{"compound": "Cs3ZnSn4", "space_group": "No. 59", "method": "r2SCAN", "shortest Zn–Sn distance [angstrom]": 2.72, "shortest Cs–Sn distance [angstrom]": 3.82}
{"compound": "KNaScF5", "space_group": "C2/c", "method": "r2SCAN", "shortest Sc–F distance [angstrom]": 2.00, "shortest Na–F distance [angstrom]": 2.15, "shortest K–F distance [angstrom]": 2.71}
{"compound": "Sr3RhO6", "space_group": "No. 12", "method": "r2SCAN", "shortest Rh–O distance [angstrom]": 1.93, "shortest Sr–O distance [angstrom]": 2.39}
{"compound": "huntite-type DyAl3(BO3)4", "method": "r2SCAN", "shortest B–O distance [angstrom]": 1.37, "shortest Al–O distance [angstrom]": 1.86, "shortest Dy–O distance [angstrom]": 2.32}
{"compound": "Hf5Ga3S", "space_group": "No. 193", "method": "r2SCAN", "shortest Hf–S distance [angstrom]": 2.55, "shortest Hf–Ga distance [angstrom]": 2.79}
{"compound": "Ti7NbN8", "space_group": "No. 225", "method": "r2SCAN", "shortest Ti–N distance [angstrom]": 2.10, "shortest Nb–N distance [angstrom]": 2.16}
{"compound": "Li2P2S6", "space_group": "No. 12", "method": "r2SCAN", "shortest P–S distance [angstrom]": 1.98, "shortest Li–S distance [angstrom]": 2.56}
{"compound": "CoTe6O13", "space_group": "No. 2", "method": "r2SCAN+U", "shortest Te–O distance [angstrom]": 1.86, "shortest Co–O distance [angstrom]": 2.06}
{"compound": "Y4InGe3", "space_group": "Pmm2", "method": "r2SCAN", "closest Ge–Ge contact distance [angstrom]": 2.72, "shortest In–Ge distance [angstrom]": 2.75, "shortest Y–Ge distance [angstrom]": 2.96}
{"compound": "Ta2Nb3B6", "space_group": "No. 65", "method": "r2SCAN", "closest B–B contact distance [angstrom]": 1.81, "shortest Nb–B distance [angstrom]": 2.37, "shortest Ta–B distance [angstrom]": 2.40}
{"compound": "Ba2In4GaSn3", "space_group": "No. 115", "method": "r2SCAN", "shortest In–Sn distance [angstrom]": 2.86, "shortest In–Ga distance [angstrom]": 2.92, "shortest Ba–Ga distance [angstrom]": 3.73}
{"compound": "Fe6Rh5Pt", "space_group": "P2/m", "method": "r2SCAN", "shortest Fe–Rh distance [angstrom]": 2.58, "shortest Fe–Pt distance [angstrom]": 2.61}
{"compound": "Na2LiRhH4", "space_group": "No. 63", "method": "r2SCAN", "shortest Rh–H distance [angstrom]": 1.65, "shortest Li–H distance [angstrom]": 2.04, "shortest Na–H distance [angstrom]": 2.20}
{"compound": "C6H14O", "space_group": "No. 12", "method": "r2SCAN+rVV10", "shortest C–H distance [angstrom]": 1.09, "shortest C–O distance [angstrom]": 1.42}
{"compound": "La2Ir3CuP4", "space_group": "No. 115", "method": "r2SCAN", "shortest Ir–P distance [angstrom]": 2.36, "shortest Cu–P distance [angstrom]": 2.47, "shortest La–P distance [angstrom]": 3.15}
{"compound": "CeRhGe3", "space_group": "No. 107", "method": "r2SCAN", "shortest Rh–Ge distance [angstrom]": 2.40, "shortest Ce–Ge distance [angstrom]": 3.21}